Within r2SCAN+rVV10, C7H2Ag2O6 (space group C2/c) is found to have an energy above hull of 276 meV/atom, a cohesive energy of 5.35 eV/atom and a density of 3.71 g/cm³.
Ag4NiF6 (space group P4/mnc) was studied in r2SCAN+U, where its energy above hull equals 51 meV/atom and its density equals 6.60 g/cm³.
CoF3 (cobaltic fluoride) (space group C222) was studied in r2SCAN+U, where its energy above hull equals 23 meV/atom and its density equals 3.49 g/cm³. Experiment gives CoF3 (hexagonal, R-3c) a density of 3.88 g/cm³.
TlLuGeS3 (space group P21/m) was studied in r2SCAN+rVV10, where its energy above hull equals 33 meV/atom, its cohesive energy equals 4.57 eV/atom, its density equals 5.98 g/cm³ and its formation energy with spin-orbit coupling equals -1.171 eV/atom.
K2(PF6)F2 (space group C2/m) was studied in r²SCAN, where its energy above hull equals 38 meV/atom, its cohesive energy equals 3.82 eV/atom and its density equals 2.44 g/cm³.
Within r²SCAN, K2AmF7 (space group C2/c) is found to have an energy above hull of 18 meV/atom, a cohesive energy of 4.13 eV/atom, a density of 5.09 g/cm³ and a formation energy with spin-orbit coupling of -3.185 eV/atom.
Within r²SCAN, Fr4PdSi2O7 (space group P-1) is found to have an energy above hull of 0.0 meV/atom, a density of 6.23 g/cm³ and a formation energy with spin-orbit coupling of -2.181 eV/atom.
Within r2SCAN+rVV10, RuMo2Te4 (space group P1) is found to have an energy above hull of 34 meV/atom, a cohesive energy of 4.43 eV/atom, a density of 7.55 g/cm³ and a formation energy with spin-orbit coupling of -0.316 eV/atom.
YAgMo2O8 (silver yttrium double molybdate) (space group P-1) was studied in r²SCAN, where its energy above hull equals 37 meV/atom, its cohesive energy equals 5.70 eV/atom and its density equals 5.45 g/cm³.
C16H8I2N2O2 (space group P21/c) was studied in r2SCAN+rVV10, where its energy above hull equals 294 meV/atom, its cohesive energy equals 5.39 eV/atom, its density equals 2.43 g/cm³ and its formation energy with spin-orbit coupling equals -0.043 eV/atom.
Within r2SCAN+rVV10, SrLa2Te4 (space group Imma) is found to have an energy above hull of 87 meV/atom, a cohesive energy of 4.76 eV/atom, a density of 5.20 g/cm³ and a formation energy with spin-orbit coupling of -1.838 eV/atom.
Within r2SCAN+U+rVV10, KPbMnBr6 (space group P-31c) is found to have an energy above hull of 84 meV/atom, a density of 4.24 g/cm³ and a formation energy with spin-orbit coupling of -1.120 eV/atom.
Within r2SCAN+rVV10, Sr4GeP4 (space group P-43n) is found to have an energy above hull of 0.0 meV/atom, a cohesive energy of 4.06 eV/atom and a density of 3.74 g/cm³.
LiIn2GaF6 (space group Fm-3m) was studied in r²SCAN, where its energy above hull equals 64 meV/atom, its cohesive energy equals 3.94 eV/atom and its density equals 5.09 g/cm³.
Within r²SCAN, Cs2RbSmF6 (space group P21/c) (remark: 4f levels left out) is found to have an energy above hull of 8 meV/atom and a density of 4.43 g/cm³.
MgCdBr4 (space group C2/m) was studied in r2SCAN+rVV10, where its energy above hull equals 7 meV/atom, its cohesive energy equals 2.88 eV/atom and its density equals 4.56 g/cm³.
Tl3ErBr6 (space group C2) was studied in r2SCAN+rVV10 (remark: 4f levels left out), where its energy above hull equals 39 meV/atom, its density equals 5.59 g/cm³ and its formation energy with spin-orbit coupling equals -1.347 eV/atom.
RbCuCl2 (space group R-3m) was studied in r2SCAN+rVV10, where its energy above hull equals 127 meV/atom, its cohesive energy equals 3.25 eV/atom and its density equals 2.35 g/cm³.
UGeI6 (space group C2/m) was studied in r2SCAN+rVV10, where its energy above hull equals 25 meV/atom, its cohesive energy equals 3.10 eV/atom and its density equals 5.44 g/cm³.
AgNi(SO4)2 (space group R-3) was studied in r²SCAN, where its energy above hull equals 56 meV/atom, its cohesive energy equals 4.17 eV/atom and its density equals 4.36 g/cm³.
Within r2SCAN+rVV10, Tl2SrZrSe4 (space group P2/m) is found to have an energy above hull of 55 meV/atom, a cohesive energy of 4.26 eV/atom, a density of 6.56 g/cm³ and a formation energy with spin-orbit coupling of -1.293 eV/atom.
Within r2SCAN+rVV10, C5H3ClN6Pd (space group C2/c) is found to have an energy above hull of 294 meV/atom, a cohesive energy of 4.94 eV/atom and a density of 2.63 g/cm³.
CsLiThSe3 (space group Cmcm) was studied in r2SCAN+rVV10, where its energy above hull equals 0.0 meV/atom, its cohesive energy equals 4.64 eV/atom, its density equals 5.42 g/cm³ and its formation energy with spin-orbit coupling equals -1.831 eV/atom.
Within r²SCAN, potassium rhodizonate (KC3O3) is found to have an energy above hull of 264 meV/atom, a cohesive energy of 5.62 eV/atom and a density of 2.05 g/cm³.